formula; space group; functional; result
Ba2MgH6; P-3m1, #164; PBEsol; unit cell volume (Z = 1) 121.1 Å³
half-Heusler TiPtSn; F-43m; optB88-vdW; "unit cell volume (12 atoms) 240.8 Å³; volume per atom 20.07 Å³"
WMo; Amm2, #38; r2SCAN; "cell volume V 190.1 Å³; number of formula units Z 6"
Y2GaAlN4; P2/m; LDA; "unit cell volume 90.34 Å³; number of atoms in the cell 8"
Np2Pt2In; P4/mbm, #127; r2SCAN; "conventional cell volume 229.7 Å³; number of formula units Z 2"
SnO2; C2/m; vdW-DF-cx; "unit cell volume 255.5 Å³; number of atoms in the cell 18"
GaB2P3; P3m1, #156; PET-MAD-S 1.6 (machine-learned potential); conventional cell volume (6 atoms) 85.52 Å³
Y2NiGa2; C2/m, #12; r2SCAN; "cell volume 408.2 Å³; number of atoms in the cell 20"
Rb6I5Cl; C2/m, #12; r2SCAN+rVV10; "unit-cell volume (Z = 2) 1110 Å³; volume per atom 46.25 Å³"
KGaHf2O6; Cmcm, #63; r2SCAN+rVV10; "unit-cell volume 585.6 Å³; number of formula units Z 4"
NaCuIn2Se4; I-42m; PBEsol; "unit cell volume 430.6 Å³; number of formula units Z 2"
CuNiAl3; P3m1; PBEsol; "cell volume 69.70 Å³; number of formula units Z 1; volume per atom 13.94 Å³"
Cu3AsTe4; Cm, #8; r2SCAN+rVV10; "volume of the unit cell 393.0 Å³; number of formula units Z 2"
MgZn5O6; P31m, #157; LDA; "volume of the unit cell 137.3 Å³; number of atoms in the cell 12"
C10H10Cl2N2O; P-1; r2SCAN+rVV10; "unit cell volume (Z = 2) 534.0 Å³; volume per atom 10.68 Å³"
C22H26O4; P-1, #2; r2SCAN+rVV10; "unit cell volume (52 atoms) 459.7 Å³; volume per atom 8.840 Å³"
Li4GeS4; Pnma, #62; vdW-DF2; "volume of the conventional unit cell 708.1 Å³; number of atoms in the cell 36"
AgCo2Ni; P4mm, #99; PBE; "volume of the unit cell (4 atoms) 50.54 Å³; volume per atom 12.63 Å³"
Ni3Cu; I4/mmm, #139; HSE06; "unit cell volume 88.70 Å³; number of atoms in the cell 8; volume per atom 11.09 Å³"
Ba2SrCrO5; I4/mcm, #140; PBE+U; unit cell volume (36 atoms) 617.0 Å³
KAuS2; C2/m, #12; r2SCAN+rVV10; "unit cell volume 216.7 Å³; number of atoms in the cell 8"
Cu8Al4CrGeO14; Cm; r2SCAN; "unit cell volume 579.6 Å³; number of formula units Z 2"
BePbN2; I-42d, #122; PBEsol; unit cell volume (Z = 4) 188.3 Å³
NbO2F; P4/mmm, #123; r2SCAN+rVV10; unit cell volume (Z = 1) 60.40 Å³